Simulation summary

## In₂S in P31m, No. 157
r2SCAN+rVV10 results
real permittivity ε′ at 633 nm: 1.5
absorptive part ε_2 of the complex permittivity for 633 nm light: 24

## MnSe3O9 in Cc
r2SCAN+U shifted to the HSE06 gap results
589 nm refractive index along an indicatrix axis inclined at 9° to a: 1.82
refractive index (589 nm, 31° from c): 1.88
n(589 nm) at 16° from the b axis: 1.88

## K₆Na₃AlSb₄ in P6₃/mmc, No. 194, (101̄0) face, 4 K termination above 2 Na and, on the other side, Na termination above Al
r2SCAN+rVV10 results
average surface formation energy: 0.46 J/m^2
E_SS − E_V (filled surface states): 0.16 eV
offset of the empty surface band minimum below the bulk CBM: 0.33 eV
average isotropic surface stress (positive = tensile): 0.1 N/m

## Zr₄S₃SeTe₄ in P3m1, No. 156
rVV10 results
minimum optical phonon frequency ω_min at the Γ point (imaginary modes negative): 12.66 cm-1

## w-AlN, complex formed by Ga substituting for Al and Ti substituting for Al (Ga_Al–Ti_Al)
HSE06 results
(+1/0) charge transition level above the VBM: 3.59 eV
donor ionization energy (+1/0): 2.01 eV
acceptor ionization energy (0/-1): 4.98 eV
(0/-1) charge transition level below the CBM: 0.62 eV

## VO₃ in C2/m, No. 12, (100) face, O termination above O, from the bulk band edges
r2SCAN+rVV10 results
surface EA: 6.50 eV

## HgTe₂ in Pa3̄, No. 205
r2SCAN+rVV10 results
mean atomic volume: 31.6 Å^3/atom

## Tl₂CuRhBr₆ in Fm3̄m, No. 225
r2SCAN+rVV10 results
electron effective mass: 0.34 m_0